Computed values

[r2SCAN] Ga3RhZr2 (No. 8): volume = 17.3 Å³/atom
[r2SCAN] InGa6As7 (R3m), -2.4% biaxial strain in the (0001) plane: volume = 22.7 Å³/atom